{"formula": "hexagonal Ca2H3AsO6", "sg": "P-62m", "xc": "SevenNet-0 (machine-learned potential)", "cell volume [Å³]": 135.0, "number of atoms in the cell": 12, "volume per atom [Å³]": 11.25}
{"formula": "monoclinic ZrHfGe2O8", "sg": "Cm", "xc": "DFT-PBE", "cell volume (24 atoms) [Å³]": 305.3}
{"formula": "trigonal Ta3In2HS6", "sg": "P-3c1", "xc": "r2SCAN+rVV10", "cell volume [Å³]": 486.5, "number of formula units Z": 2, "volume per atom [Å³]": 20.27}
{"formula": "cubic ZrY3O", "sg": "Pm-3m", "xc": "DFT-r2SCAN", "cell volume (5 atoms) [Å³]": 116.6, "volume per atom [Å³]": 23.33}
{"formula": "orthorhombic holmium orthocobaltite", "xc": "PBE+D3", "cell volume [Å³]": 203.8, "number of formula units Z": 4}
{"formula": "monoclinic Al2Au5SrAs", "sg": "P21/m", "xc": "DFT-r2SCAN", "cell volume [Å³]": 1444, "number of atoms in the cell": 72}
{"formula": "NiBi2O6", "sg": "P42/mnm", "xc": "DFT-PBEsol", "cell volume [Å³]": 225.5, "number of atoms in the cell": 18}
{"formula": "Cs2K2OCl2", "sg": "I4/mmm", "xc": "SevenNet-l3i5 (machine-learned potential)", "cell volume (Z = 2) [Å³]": 484.5}
{"formula": "monoclinic MgCa3PSbI2", "sg": "Pm", "xc": "PET-MAD-S 1.6+D3(BJ) (machine-learned potential)", "cell volume (Z = 1) [Å³]": 245.1, "volume per atom [Å³]": 30.64}
{"formula": "Ca8In3", "sg": "P-1", "xc": "DFT-r2SCAN", "cell volume (22 atoms) [Å³]": 733.9}
{"formula": "GeTi2O6", "sg": "C2", "xc": "MACE-MPA-0 (machine-learned potential)", "cell volume (Z = 2) [Å³]": 327.3, "volume per atom [Å³]": 18.18}
{"formula": "tetragonal GaInAsP", "sg": "P-4m2", "xc": "r2SCAN+D3(BJ)-ATM", "cell volume [Å³]": 191.3, "number of formula units Z": 2}
{"formula": "orthorhombic ZnCd3Te4", "sg": "Pmm2", "xc": "DFT-HSE06", "cell volume [Å³]": 269.2, "number of atoms in the cell": 8}
{"formula": "trigonal AlCu6La2", "sg": "P-3m1", "xc": "DFT-r2SCAN", "cell volume [Å³]": 156.7, "number of formula units Z": 1}
{"formula": "monoclinic Ti16GeSi31", "sg": "C2", "xc": "DFT-r2SCAN", "cell volume (96 atoms) [Å³]": 1346, "volume per atom [Å³]": 14.02}
{"formula": "Nb2Mn2FeAl", "sg": "Cmcm", "xc": "DFT-r2SCAN", "cell volume [Å³]": 339.4, "number of formula units Z": 4}